formula  symmetry  theory  result
As3Y4  R-3m  r2SCAN+rVV10  exfoliation energy normalised by in-plane area 111.0 meV Å⁻²; per-atom exfoliation energy 228 meV/atom; monolayer density of states at the Fermi level 0.27 per eV per atom; Φ_monolayer 3.33 eV; monolayer total magnetic moment 2.09 μB per formula unit
BiS2  C2/m  r2SCAN+D4  exfoliation energy normalised by in-plane area 26.0 meV Å⁻²; exfoliation energy E_exf (dispersion term omitted) 13.05 meV Å⁻²
FeTaTe2  P2_1/c  r2SCAN+rVV10  exfoliation energy normalised by in-plane area 23.0 meV Å⁻²; per-atom exfoliation energy 73 meV/atom; interlayer binding energy for an energetically more favourable stacking 23.3 meV Å⁻²; monolayer density of states at the Fermi level 0.23 per eV per atom; valence–conduction band overlap in the monolayer 0.10 eV
AsSbSe3  Pnma  r2SCAN+D4  exfoliation energy normalised by in-plane area 19.6 meV Å⁻²
Ni2RhTe3  P2_1/m  r2SCAN+rVV10  exfoliation energy normalised by in-plane area 27.6 meV Å⁻²; per-atom exfoliation energy 89 meV/atom; monolayer density of states at the Fermi level 0.58 per eV per atom; Φ_monolayer 4.55 eV; monolayer thickness between outermost atomic centers 3.70 Å
IrPd3Te8  C2/m  r2SCAN+rVV10  exfoliation energy normalised by in-plane area 40.2 meV Å⁻²; per-atom exfoliation energy 189 meV/atom; monolayer density of states at the Fermi level 0.26 per eV per atom; Φ_monolayer 4.98 eV; monolayer thickness between outermost atomic centers 2.89 Å
Ba4IrPd  C2/c  r2SCAN+rVV10  exfoliation energy normalised by in-plane area 33.5 meV Å⁻²; per-atom exfoliation energy 159 meV/atom; monolayer density of states at the Fermi level 0.74 per eV per atom; Φ_monolayer 2.44 eV; monolayer thickness between outermost atomic centers 6.73 Å
FeTaSe3  P21/m  r2SCAN+rVV10  exfoliation energy normalised by in-plane area 20.6 meV Å⁻²; per-atom exfoliation energy 71 meV/atom; monolayer ionization energy 5.36 eV